Computed values

MgMo3S4 [P-1] by r²SCAN -> elastic constant (C45) -2.3 GPa, elastic constant (C46) 5.4 GPa, elastic constant (C56) -1.8 GPa
TiNiPd [C2/m] by r²SCAN -> elastic constant (C46) -12.5 GPa
Ti6O11(OH)2 [C2/m] by r²SCAN -> elastic constant (C46) 2.0 GPa
Hf2AgN [Cmcm] by r²SCAN -> elastic constant (C44) 98.7 GPa, elastic constant (C55) 101 GPa, elastic constant (C66) 30.1 GPa
SbBO3 [P-1] by r2SCAN+rVV10 -> elastic constant (C45) 4.6 GPa, elastic constant (C46) -11.3 GPa, elastic constant (C56) 2.0 GPa
V2Sb [I4/mmm] by r²SCAN -> elastic constant (C11) 176 GPa, elastic constant (C12) 37.6 GPa, elastic constant (C13) 44.6 GPa, elastic constant (C33) 195 GPa, elastic constant (C44) 36.8 GPa, elastic constant (C66) 73.9 GPa
Sr2CaAu4Ga3 [P-4m2] by r²SCAN -> elastic constant (C11) 88.6 GPa, elastic constant (C12) 40.4 GPa, elastic constant (C13) 52.0 GPa, elastic constant (C33) 86.6 GPa, elastic constant (C66) 22.5 GPa
ZrTeSeS [P21/m] by r2SCAN+rVV10 -> elastic constant (C46) 2.1 GPa
C6H6BrN5 [P21] by r2SCAN+rVV10 -> elastic constant (C46) -1.3 GPa
Zr3Mn2Ga6 [Pmmn] by r²SCAN -> elastic constant (C11) 192 GPa, elastic constant (C12) 44.8 GPa, elastic constant (C13) 53.0 GPa, elastic constant (C22) 200 GPa, elastic constant (C23) 63.3 GPa, elastic constant (C33) 217 GPa
Y2PtCu4Ga3 [P-4m2] by r²SCAN -> elastic constant (C11) 134 GPa, elastic constant (C12) 91.7 GPa, elastic constant (C13) 107 GPa, elastic constant (C33) 155 GPa, elastic constant (C44) 34.6 GPa, elastic constant (C66) 38.3 GPa
Nb2BN [Cmcm] by r²SCAN -> elastic constant (C44) 164 GPa, elastic constant (C55) 268 GPa, elastic constant (C66) 167 GPa
MnPd8Al2 [C2/m] by r²SCAN -> elastic constant (C11) 247 GPa, elastic constant (C12) 142 GPa, elastic constant (C13) 104 GPa, elastic constant (C22) 221 GPa, elastic constant (C23) 136 GPa, elastic constant (C33) 255 GPa
ScMnRu2 [P4/mmm] by r²SCAN -> elastic constant (C11) 296 GPa, elastic constant (C12) 96.3 GPa, elastic constant (C13) 119 GPa, elastic constant (C33) 254 GPa, elastic constant (C44) 97.0 GPa, elastic constant (C66) 71.4 GPa
Sc8C5 [C2/m] by r²SCAN -> elastic constant (C44) 65.0 GPa, elastic constant (C55) 26.7 GPa, elastic constant (C66) 25.2 GPa, elastic constant (C15) -0.2 GPa, elastic constant (C25) -3.2 GPa, elastic constant (C35) 7.2 GPa
SbP5 [Cm] by r2SCAN+rVV10 and r2SCAN -> elastic constant (C44) 6.1 GPa, elastic constant (C55) 9.7 GPa, elastic constant (C66) 46.5 GPa, elastic constant (C15) 2.4 GPa, elastic constant (C25) 7.2 GPa, elastic constant (C35) -3.3 GPa
Sc2CoGe2 [C2/m] by r²SCAN -> elastic constant (C46) 0.4 GPa
RhAu2Zn8 [C2/m] by r²SCAN -> elastic constant (C46) 7.8 GPa
Cr4OF11 [P2] by r2SCAN+U and HSE06 -> elastic constant (C11) 138 GPa, elastic constant (C12) 61.2 GPa, elastic constant (C13) -3.9 GPa, elastic constant (C22) 101 GPa, elastic constant (C23) -27.3 GPa, elastic constant (C33) 202 GPa
NiCu [Cm] by r²SCAN -> elastic constant (C46) 8.5 GPa
In3Se2S2 [C2/m] by r2SCAN+rVV10 -> elastic constant (C11) 68.6 GPa, elastic constant (C12) 32.0 GPa, elastic constant (C13) 23.7 GPa, elastic constant (C22) 52.9 GPa, elastic constant (C23) 39.1 GPa, elastic constant (C33) 60.4 GPa
Ba4LaZr3O12 [Im-3m] by r²SCAN -> elastic constant (C11) 256 GPa, elastic constant (C12) 66.2 GPa, elastic constant (C44) 62.4 GPa
CaRh2IrC [P4/mmm] by r²SCAN -> elastic constant (C11) 313 GPa, elastic constant (C12) 117 GPa, elastic constant (C13) 132 GPa, elastic constant (C33) 424 GPa, elastic constant (C44) 84.7 GPa, elastic constant (C66) 57.9 GPa
Bi3O4Cl [C2/c] by r²SCAN -> elastic constant (C46) -2.6 GPa